{"compound": "NdTbCu2O2Te2", "space_group": "P4mm", "method": "DFT (r2SCAN)", "hole mass (in the ab plane) [m_e]": 0.40, "hole mass (along c) [m_e]": 2.4}
{"compound": "thallium lanthanum neodymium selenide Tl3La2NdSe6", "space_group": "C2/m", "method": "hybrid DFT (HSE06)", "remark": "4f levels left out", "calculated least direct gap [eV]": 2.49, "calculated band gap with spin-orbit coupling [eV]": 1.90, "calculated least direct gap with spin-orbit coupling [eV]": 2.40}
{"compound": "strontium copper zinc antimonide Sr2Cu3ZnSb4", "space_group": "P-4m2", "method": "DFT (r2SCAN)", "absorption of a small sphere in water (400 to 700 nm) [μm²/μm³]": 12, "absorption of a small sphere in water (700 to 1350 nm) [μm²/μm³]": 8.4}
{"compound": "zinc molybdenum oxide ZnMo3O7", "space_group": "R3", "method": "DFT (r2SCAN)", "shear modulus [GPa]": 85, "Young's modulus [GPa]": 213}
{"compound": "Ba3Ag3Zn intermetallic", "space_group": "C2/m", "method": "DFT (r2SCAN)", "resistivity times mean free path along worst axis [×10⁻¹⁶ Ω m²]": 43.7}
{"compound": "gadolinium palladium germanide GdPd2Ge", "space_group": "Pnma", "method": "DFT (r2SCAN)", "elastic constant (C44) [GPa]": 31.3, "elastic constant (C55) [GPa]": 53.9, "elastic constant (C66) [GPa]": 46.7}
{"compound": "ZrTiPd intermetallic", "space_group": "P4/nmm", "method": "DFT (PBEsol)", "bulk modulus [GPa]": 143}
{"compound": "Pd2CuSn4 intermetallic", "space_group": "R-3m", "method": "DFT (r2SCAN)", "formation energy [eV per atom]": -0.26}
{"compound": "copper antimonide Cu3Sb2", "space_group": "Ibam", "system": "121Sb Mössbauer spectroscopy", "method": "DFT (r2SCAN)", "isomer shift against InSb (Sb) [mm/s]": -0.67, "quadrupole coupling (Sb) [mm/s]": -1.34, "field gradient Vzz (Sb) [×10²¹ V/m²]": 3.05, "field gradient's asymmetry (Sb)": 0.62}
{"compound": "C7H7Cl2NO2S", "space_group": "P-1", "method": "r2SCAN+rVV10", "distance to the next valence band [eV]": 0.30}
{"compound": "B6P", "space_group": "R-3m", "system": "at 600 K", "method": "DFT (r2SCAN)", "frequency below which heat is carried (50%) [cm-1]": 172, "frequency below which heat is carried (90%) [cm-1]": 389}
{"compound": "strontium rhodium aluminum silicide SrRhAl4Si2", "space_group": "P4/mmm", "method": "LAK", "density of states within about 0.2 eV of the Fermi level [states/eV per atom]": 0.203}
{"compound": "W3Te2Se4", "space_group": "P-6m2", "method": "r2SCAN and r2SCAN+rVV10", "remark": "signs depend on the cell's orientation", "electrons' part of the Pockels coefficient (r22) [pm/V]": -0.29}
{"compound": "hafnium zirconium nitride HfZr3N4", "space_group": "P-6m2", "system": "Vac(Zr)^0 (site 1 of 2), 32-atom cell", "method": "DFT (r2SCAN)", "density of states within about 0.4 eV of the Fermi level [states/eV per atom]": 0.257}
{"compound": "rubidium palladium hydride Rb2PdH4", "space_group": "I4/mmm", "system": "(100) surface plane, 6.0 Å film", "method": "DFT (r2SCAN)", "calculated smallest direct gap [eV]": 3.393}
{"compound": "hafnium selenide HfSe3", "space_group": "P2_1/m", "system": "Pb(Se) (site 2 of 3), 1 in 24", "method": "rev-vdW-DF2", "remark": "doubtful: it includes the strain energy of another functional's geometry", "substitution energy [eV]": 0.05}
{"compound": "La4Cu3Ge", "space_group": "Pmm2", "method": "DFT (r2SCAN)", "plasma frequency [eV]": 1.91, "rms Fermi velocity [×10⁵ m/s]": 2.07, "resistivity times mean free path [×10⁻¹⁶ Ω m²]": 32.0, "lowest plasma frequency [eV]": 0.85, "highest plasma frequency [eV]": 2.33, "resistivity times mean free path along best axis [×10⁻¹⁶ Ω m²]": 22.7}
{"compound": "BaLaAu3 intermetallic", "space_group": "Cmcm", "system": "(010) surface plane", "method": "DFT (r2SCAN)", "surface energy [J/m²]": 0.72}
{"compound": "In2Ga3AsBi4", "space_group": "Imm2", "method": "DFT (LDA)", "density of states within about 0.2 eV of the Fermi level [states/eV per atom]": 0.121}
{"compound": "chalcopyrite BeSiAs2", "space_group": "I-42d", "system": "Be vacancy", "method": "r2SCAN with HSE06 band edges", "transition level above valence band (0/-1) [eV]": 0.27, "transition level below conduction band (0/-1) [eV]": 1.39, "transition level above valence band (-1/-2) [eV]": 0.66, "transition level below conduction band (-1/-2) [eV]": 1.00}
{"compound": "calcium silver neptunium sulfide CaAg2NpS4", "space_group": "I-4m2", "method": "DFT (r2SCAN)", "magnetisation [T]": 0.20}
{"compound": "Ca4Zn3", "space_group": "R-3m", "method": "DFT (r2SCAN)", "reflectance (450 nm) [%]": 48, "reflectance (550 nm) [%]": 61, "reflectance (633 nm) [%]": 67, "reflectance (650 nm) [%]": 69}
{"compound": "potassium phosphide K7P3", "space_group": "P6_3/mmc", "method": "r2SCAN+rVV10", "density [g/cm³]": 1.92, "energy above competing phases [meV/atom]": 20, "cohesive energy [eV/atom]": 2.11}
{"compound": "Na2Ba2UO2S4", "space_group": "P-1", "system": "N(O)", "method": "r2SCAN with HSE06 band edges", "remark": "further charges may be stable", "transition level above valence band (0/-1) [eV]": 0.87, "transition level below conduction band (0/-1) [eV]": 1.69}
{"compound": "barium antimonide Ba11Sb10", "space_group": "Immm", "method": "r2SCAN+rVV10", "shear modulus [GPa]": 19.0, "Young's modulus [GPa]": 47.5, "Poisson ratio": 0.25, "density [g/cm³]": 5.50, "hydrostatic bulk modulus [GPa]": 31.1, "universal anisotropy index": 0.24}
{"compound": "La3CuSiS7", "space_group": "P63", "system": "Zr on La's site", "method": "DD-RSH-CAM", "remark": "further charges may be stable", "transition level above valence band (+1/0) [eV]": 2.27, "transition level below conduction band (+1/0) [eV]": 0.78}
{"compound": "GaTeCl", "space_group": "Pnnm", "method": "r2SCAN+rVV10", "field gradient Vzz (Cl) [×10²¹ V/m²]": 17.1, "field gradient's asymmetry (Cl)": 0.00, "quadrupole coupling size (Cl) [MHz]": 33.9, "highest NQR line (Cl) [MHz]": 16.9}
{"compound": "K2LiPO4", "space_group": "C2/m", "method": "DFT (r2SCAN)", "elastic constant (C44) [GPa]": 20.9, "elastic constant (C55) [GPa]": 37.8, "elastic constant (C66) [GPa]": 39.5, "elastic constant (C15) [GPa]": 2.0, "elastic constant (C25) [GPa]": -2.3, "elastic constant (C35) [GPa]": 5.1}
{"compound": "MnIrPt6 intermetallic", "space_group": "C2/m", "method": "DFT (r2SCAN)", "plasma frequency [eV]": 2.98, "rms Fermi velocity [×10⁵ m/s]": 2.22, "resistivity times mean free path [×10⁻¹⁶ Ω m²]": 13.9, "lowest plasma frequency [eV]": 2.62, "highest plasma frequency [eV]": 3.22, "resistivity times mean free path along best axis [×10⁻¹⁶ Ω m²]": 11.9}
{"compound": "Ag3In5 intermetallic", "space_group": "Pmmm", "method": "r2SCAN+SOC", "density of states within about 0.2 eV of the Fermi level [states/eV per atom]": 0.330}
{"compound": "rubidium sodium iridium bromide RbNaIrBr6", "space_group": "P312", "method": "r2SCAN+rVV10", "electron mass (in the ab plane) [m_e]": 6.2, "electron mass (along c) [m_e]": 12}
{"compound": "Li6Ac2O5(O2)", "space_group": "P-1", "method": "hybrid DFT (HSE06)", "calculated band gap [eV]": 5.09}